Simulation summary

1. Rb2Mo(IO3)6 [R-3]: r2SCAN electron density-of-states effective mass 18 m_e, N_c at room temperature 1.9e+21 per cm³, splitting between the lowest CB and the next like-spin CB 0.73 eV, density of states effective mass of holes 21 m_e, N_v at room temperature 2.4e+21 per cm³, E(VB) − E(VB−1) in the spin channel of the valence-band maximum 0.00 eV
2. InBeKF4 [P21/m, No. 11]: r2SCAN+rVV10 electron density-of-states effective mass 1.7 m_e, N_c at room temperature 5.5e+19 per cm³, spacing of the two lowest CBs 0.90 eV, hole mass 0.35 m_e, density of states effective mass of holes 1.7 m_e, N_v at room temperature 5.6e+19 per cm³
3. V3PbCs2F12 [C2/m, No. 12]: r2SCAN+U electron density-of-states effective mass 6.2 m_e, N_c at room temperature 3.8e+20 per cm³, splitting between the lowest CB and the next like-spin CB 0.00 eV, energy separation to the opposite-spin conduction band minimum 1.79 eV, hole mass 7.4 m_e, density of states effective mass of holes 5.1 m_e
4. AgZnScF6 [P-31c]: r2SCAN electron density-of-states effective mass 0.58 m_e, N_c at room temperature 1.1e+19 per cm³, spacing of the two lowest CBs 1.12 eV, hole mass 11 m_e, density of states effective mass of holes 25 m_e, N_v at room temperature 3.1e+21 per cm³
5. BeZnTe2 [P-4m2, No. 115]: r2SCAN+rVV10 electron density-of-states effective mass 0.32 m_e, N_c at room temperature 4.5e+18 per cm³, spacing of the two lowest CBs 0.29 eV, hole mass 0.41 m_e, density of states effective mass of holes 0.92 m_e, N_v at room temperature 2.2e+19 per cm³
6. RuSm3O7 [Amm2, No. 38]: r2SCAN electron density-of-states effective mass 4.3 m_e, N_c at room temperature 2.3e+20 per cm³, splitting between the lowest CB and the next like-spin CB 0.00 eV, hole mass 12 m_e, density of states effective mass of holes 9.5 m_e, N_v at room temperature 7.4e+20 per cm³
7. PdNa2F6 [P321, No. 150]: r2SCAN electron density-of-states effective mass 38 m_e, N_c at room temperature 6e+21 per cm³, spacing of the two lowest CBs 0.00 eV, hole mass 13 m_e, density of states effective mass of holes 11 m_e, N_v at room temperature 9.2e+20 per cm³
8. Tl2Mn3F8 [C2/m]: r2SCAN+U electron density-of-states effective mass 0.50 m_e, N_c at room temperature 8.8e+18 per cm³, splitting between the lowest CB and the next like-spin CB 0.58 eV, energy separation to the opposite-spin conduction band minimum 0.15 eV, hole mass 6.3 m_e, density of states effective mass of holes 5.5 m_e